Ba5TbTe3 [P63/mmc] by r2SCAN meta-GGA => ΔHf -1.11 eV per atom
high-temperature LaBO3, lanthanum vacancy (V_La) by r²SCAN with HSE06 band edges (remark: further charges may be stable) => zero-phonon transition energy for electron capture by the q = -2 defect 4.34 eV, relaxation energy for electron capture in charge state -2 1.57 eV, mean energy of the phonons coupled to electron capture by a center of charge -2 77 meV, classical nonradiative multiphonon (NMP) barrier for electron capture in charge state -2 1.22 eV, vertical emission energy for radiative electron capture by the -2 state 2.77 eV, emission linewidth at room temperature for electron capture by the -2 charge state 0.86 eV
SrSnNb2O6 [R3m], at 4 GPa by HSE06 hybrid DFT => density of states within about 0.2 eV of the Fermi energy 0.076 states/eV per atom
AgAlTe1.25S0.75 [I-42d], random alloy by r²SCAN+rVV10 => mixing energy 36.5 meV per atom, mixing enthalpy interaction parameter 0.311 eV per shared site, theoretical density 5.01 g/cm³, V/V_Vegard − 1 -0.5 %
cubic double perovskite Pb2MgWO6(210) slab, terminated by a half layer of Pb2O2 over MgWO4, from the bulk band edges by HSE06 hybrid DFT => surface electron affinity 3.01 eV
SrGd2O4 [Fd-3m], at 300 K by r2SCAN meta-GGA => frequency ω at which the normalized cumulative κL reaches 50% 43 cm^-1, frequency ω at which the normalized cumulative κL reaches 90% 107 cm^-1
Bi2WO4(TeO3)2 [C2/c] by r²SCAN+rVV10 => C46 -17.7 GPa
Na3MnSiO4(CO3) [P21/m] by r²SCAN+U => splitting between the top valence band and the next same-spin band 0.00 eV